DFT results

| crystal | space group | functional | remark | result | measured |
|---|---|---|---|---|---|
| strontium tantalum oxide (Sr₂₄Ta₈O₄₃) | No. 1 | r2SCAN meta-GGA | - | energy above hull (E_hull) 39 meV per atom; cohesive energy Ec 6.21 eV per atom; density 5.89 g/cc; heat of formation with spin-orbit effects included -3.154 eV per atom | - |
| cesium terbium silver selenide (CsTb₂Ag₃Se₅) | No. 63 | r2SCAN+rVV10 | 4f levels left out | energy above hull (E_hull) 0.0 meV per atom; density 6.78 g/cc | - |
| Na2CeCu2S4 | C2/m | r2SCAN meta-GGA | - | energy above hull (E_hull) 1 meV per atom; cohesive energy Ec 4.15 eV per atom; density 4.03 g/cc | - |
| CaMn₃O₂₄Sr₇Ti₅ | No. 8 | r2SCAN+U | - | energy above hull (E_hull) 18 meV per atom; density 5.20 g/cc | - |
| Mn₅NbO₂₄P₆ | No. 1 | r2SCAN+U | - | energy above hull (E_hull) 39 meV per atom; density 3.45 g/cc | - |
| barium titanium sulfide (Ba₃Ti₂S₇) | No. 139 | r2SCAN meta-GGA | - | energy above hull (E_hull) 38 meV per atom; cohesive energy Ec 5.03 eV per atom; density 4.17 g/cc | - |
| manganese trifluoride | No. 15 | r2SCAN+U | - | energy above hull (E_hull) 0.0 meV per atom; density 3.67 g/cc | density = 3.701 g/cm³ (monoclinic, VF3 type, powder, 291 K, X-ray diffraction) |
| manganese tin fluoride (MnSnF₆) | No. 149 | r2SCAN+U | - | energy above hull (E_hull) 8 meV per atom; density 4.37 g/cc; heat of formation with spin-orbit effects included -2.838 eV per atom | MnSnF6 (LiSbF6 type, R-3): density = 3.99 g/cm³ (from X-ray cell) |
| C₂H₈ClNS | No. 14 | r2SCAN+rVV10 | - | energy above hull (E_hull) 77 meV per atom; cohesive energy Ec 3.68 eV per atom; density 1.40 g/cc | - |
| lead hafnium bromide (PbHfBr₆) | No. 12 | r2SCAN+rVV10 | - | energy above hull (E_hull) 31 meV per atom; cohesive energy Ec 3.68 eV per atom; density 5.42 g/cc; heat of formation with spin-orbit effects included -1.307 eV per atom | - |
| As₂Ba₃S₈ | No. 14 | r2SCAN+rVV10 | - | energy above hull (E_hull) 0.0 meV per atom; cohesive energy Ec 4.21 eV per atom; density 3.91 g/cc | - |
| BrK₅O₂ | No. 63 | r2SCAN+rVV10 | - | energy above hull (E_hull) 69 meV per atom; cohesive energy Ec 2.81 eV per atom; density 2.21 g/cc | - |
| EuAt2 | P-3m1 | r2SCAN+rVV10 | - | energy above hull (E_hull) 0.0 meV per atom; density 6.85 g/cc; heat of formation with spin-orbit effects included -1.438 eV per atom | - |
| Ca₂CmNbO₆ | No. 7 | r2SCAN meta-GGA | - | energy above hull (E_hull) 1 meV per atom; cohesive energy Ec 6.45 eV per atom; density 6.43 g/cc; total magnetic moment 0.00 μB per formula unit; heat of formation with spin-orbit effects included -3.300 eV per atom | - |
| lead magnesium chloride (Pb₂MgCl₆) | No. 136 | r2SCAN+rVV10 | - | energy above hull (E_hull) 76 meV per atom; cohesive energy Ec 3.41 eV per atom; density 4.18 g/cc; heat of formation with spin-orbit effects included -1.572 eV per atom | - |
| BrF₂ISr₂ | No. 99 | r2SCAN+rVV10 | - | energy above hull (E_hull) 7 meV per atom; cohesive energy Ec 4.73 eV per atom; density 4.88 g/cc; heat of formation with spin-orbit effects included -3.289 eV per atom | - |
| H₄N₂O₂S | No. 43 | r2SCAN+rVV10 | - | energy above hull (E_hull) 144 meV per atom; cohesive energy Ec 3.71 eV per atom; density 1.94 g/cc | density = 1.807 g/cm³ |
| Tl2Cu2S3 | Pnma | r2SCAN meta-GGA | - | energy above hull (E_hull) 38 meV per atom; cohesive energy Ec 3.29 eV per atom; density 6.77 g/cc; heat of formation with spin-orbit effects included -0.289 eV per atom | - |
| silver magnesium indium sulfide (AgMg₂InS₄) | No. 121 | r2SCAN meta-GGA | - | energy above hull (E_hull) 15 meV per atom; cohesive energy Ec 3.67 eV per atom; density 3.51 g/cc | - |
| Rb2Tl3NpO6 | C2/m | r2SCAN meta-GGA | - | energy above hull (E_hull) 67 meV per atom; cohesive energy Ec 4.24 eV per atom; density 7.52 g/cc; heat of formation with spin-orbit effects included -1.803 eV per atom | - |
| Ac6NpO12 | R-3 | r2SCAN+U | - | energy above hull (E_hull) 0.0 meV per atom; density 8.58 g/cc | - |
| Cr₄F₁₁O | No. 1 | r2SCAN+U | - | energy above hull (E_hull) 28 meV per atom; density 3.93 g/cc | - |
| potassium sodium hafnium sulfide (K₃NaHf₂S₆) | No. 12 | r2SCAN meta-GGA | - | energy above hull (E_hull) 0.0 meV per atom; cohesive energy Ec 4.58 eV per atom; density 4.01 g/cc; heat of formation with spin-orbit effects included -1.742 eV per atom | - |
| DyH₆O₆P₃ | No. 12 | r2SCAN+rVV10 | 4f levels left out | energy above hull (E_hull) 75 meV per atom; density 2.99 g/cc | - |
| O₈PdRbS₂ | No. 12 | r2SCAN meta-GGA | - | energy above hull (E_hull) 0.0 meV per atom; cohesive energy Ec 4.17 eV per atom; density 3.57 g/cc | - |
| nickel(II) sulfate | No. 63 | r2SCAN+U | - | energy above hull (E_hull) 0.0 meV per atom; density 4.00 g/cc | density = 4.01 g/cm³ (orthorhombic (I), X-ray density, X-ray diffraction) |
| potassium silver technetium bromide (KAgTcBr₆) | No. 163 | r2SCAN+rVV10 | - | energy above hull (E_hull) 56 meV per atom; cohesive energy Ec 3.02 eV per atom; density 4.22 g/cc | - |
| barium terbium indium sulfide (Ba₃TbInS₆) | No. 167 | r2SCAN+rVV10 | 4f levels left out | energy above hull (E_hull) 0.0 meV per atom; density 5.00 g/cc | - |
| AsCs₂PSr₂ | No. 99 | r2SCAN+rVV10 | - | energy above hull (E_hull) 1 meV per atom; cohesive energy Ec 2.98 eV per atom; density 3.85 g/cc | - |
| ClF₃Sb | No. 6 | r2SCAN+rVV10 | - | energy above hull (E_hull) 49 meV per atom; cohesive energy Ec 3.44 eV per atom; density 3.82 g/cc; heat of formation with spin-orbit effects included -2.075 eV per atom | - |
| thallium lutetium copper sulfide (TlLu₂CuS₄) | No. 63 | r2SCAN meta-GGA | - | energy above hull (E_hull) 0.0 meV per atom; cohesive energy Ec 4.93 eV per atom; density 7.06 g/cc; heat of formation with spin-orbit effects included -1.601 eV per atom | - |
| calcium aluminum nitride (Ca₃AlN₃) | No. 176 | r2SCAN meta-GGA | - | energy above hull (E_hull) 70 meV per atom; cohesive energy Ec 4.60 eV per atom; density 2.81 g/cc | Ca3AlN3 (monoclinic, P21/c): density = 2.993 g/cm³ (single crystal, calculated from X-ray cell) |